Simulation summary

Task: estimate the r2SCAN result for monoclinic Cu8Au3 (C2/m).
Answer: ρλ figure of merit along the worst transport axis 8.91 ×10⁻¹⁶ Ω m²

Task: estimate the r²SCAN+SOC result for hexagonal Ba2Mg2CuP3 (P63/mmc).
Answer: r2SCAN gap with SOC 0.60 eV

Q: What does r²SCAN+U+rVV10 shifted to the HSE06 gap give for CoO2 (C2/m)?
A: The 589 nm index of refraction with vibration direction nearly normal to (001) is 2.56, the index of refraction at 3° to the a-axis for a wavelength of 589 nm is 3.43 and the refractive index at 589 nm for light polarized along b is 3.44.

Q: What does r2SCAN give for trigonal LaYO2(CN2) (P3m1) (remark: signs depend on the cell's orientation)?
A: The piezoelectric constant e15 is 0.04 C/m2, the piezoelectric constant e22 is -0.08 C/m2, the piezoelectric constant e31 is -0.01 C/m2 and the piezoelectric constant e33 is -0.14 C/m2.

Q: What does r2SCAN give for monoclinic Zr3Zn4Ga2 (C2/m)?
A: The reflection dip wavelength λ_dip is 430 nm and the reflectance at the dip is 41 %.

Task: estimate the PET-OMat-S (machine-learned potential) result for tetragonal TiPt4Al3 (P4/mmm).
Answer: second-order elastic constant C44 60.41 GPa, Voigt-Reuss-Hill Poisson ratio ν_VRH 0.380, polycrystalline longitudinal sound velocity 4.415 km/s, polycrystalline transverse sound velocity 1.941 km/s and θD from the mean sound velocity 263.9 K

Task: estimate the r2SCAN result for tetragonal La2CoAgIn (P4/mmm).
Answer: plasma energy ħω_p 3.46 eV, √⟨v_F²⟩ 3.85 ×10⁵ m/s, electrical resistivity times electron MFP 18.2 ×10⁻¹⁶ Ω m², minimum plasma energy ħω_p 2.80 eV, largest principal plasma frequency 3.75 eV and resistivity × MFP along the best axis 16.1 ×10⁻¹⁶ Ω m²

Task: estimate the r2SCAN result for orthorhombic CaRh2In5 (Immm).
Answer: lightness (L*) 82, CIELAB a* -1, CIELAB b* 13 and CIELAB chroma 13

Task: estimate the r²SCAN+rVV10 with HSE06 band edges result for Zn(0001) on a BeS(111)B substrate (remark: this method failed a lab check: a barrier's change between two metals on one substrate).
Answer: electron Schottky barrier 1.97 eV and hole Schottky barrier 2.11 eV

Task: estimate the r²SCAN+SOC result for tetragonal HfZrMnCo (P4mm).
Answer: magnetic anisotropy constant K 2.30 MJ/m³ and E_MAE 0.49 meV per magnetic atom

Q: What does PBEsol give for hexagonal LuAuO2 (P63/mmc)?
A: The lowest zone-center optical phonon frequency (negative if imaginary) is 22.10 cm⁻¹, the mean high-frequency relative permittivity is 6.117 and the n∞ (orientational average) is 2.473.

Q: What does MGGAC give for tetragonal ordered InP0.5As0.25Sb0.25 (P-4m2)?
A: The electron effective mass is 0.09 m_e.

Q: What does r2SCAN give for tetragonal GdCu2O4 (I41/a)?
A: The n(Gd 5d) per atom summed over filled states is 1.2, the mean energy of the filled gadolinium 5d states measured from the valence band edge is -3.80 eV, the n(Gd 4f) per atom summed over filled states is 7.1, the mean energy of the filled gadolinium 4f states measured from the valence band edge is -3.15 eV, the n(Cu 3d) per atom summed over filled states is 9.1 and the mean energy of the filled copper 3d states measured from the valence band edge is -3.14 eV.

Q: What does r²SCAN+rVV10 give for triclinic KHg2RuCl8 (P-1)?
A: The energy above the hull (EAH) is 18 meV atom⁻¹, the cohesive energy Ec is 2.71 eV/atom, the ρ is 4.24 g cm⁻³ and the formation energy per atom including spin-orbit coupling is -1.071 eV/atom.

Task: estimate the rev-vdW-DF2 result for rhombohedral VWS3Se (R3m) (in the NbWS3Se lattice).
Answer: theoretical band gap 0.00 eV

Q: What does r²SCAN+U+rVV10 give for triclinic Tl2GaVCl6 (P-1)?
A: The enthalpy of formation is -1.21 eV/atom.